Computed values

compound, space group, method, interband ε2 (3 eV), interband ε2 (5 eV)
hexagonal Hf4AlC2P, "P-6m2, hexagonal", DFT-r2SCAN, 14, 9.0